Cu2(OH)3Cl (copper oxychloride) [No. 12] by r2SCAN → total magnetic moment 0.00 μB per formula unit
Sr2Co2Ge2N [No. 12] by r2SCAN → total magnetic moment 0.00 μB per formula unit
VCoPt [No. 63] by r2SCAN → total magnetic moment 0.00 μB per formula unit
Sc4Ge2Sb [No. 122] by r2SCAN → total magnetic moment 0.99 μB per formula unit
Lu2Mn3Co4 [R-3m] by PBE (remark: another spin order may be lower) → total magnetic moment 8.16 μB per formula unit
BaGa2Sb2O7 [C2] by r²SCAN+rVV10 → total magnetic moment 0.00 μB per formula unit
Ag3Sb2F18 [No. 14] by r²SCAN+rVV10 → total magnetic moment 0.00 μB per formula unit
TaRh4Zn2 [Cmmm] by r2SCAN → total magnetic moment 0.00 μB per formula unit
Li4Mg3CdAs4 [No. 215] by r2SCAN → total magnetic moment 0.00 μB per formula unit
Cu3Al [No. 59] by r2SCAN → total magnetic moment 0.00 μB per formula unit
TaWIr3Co3 [No. 38] by HSE06 (remark: another spin order may be lower) → total magnetic moment 3.23 μB per formula unit
NdAlGe2 [P-3m1] by r2SCAN (remark: another spin order may be lower) → total magnetic moment 3.38 μB per formula unit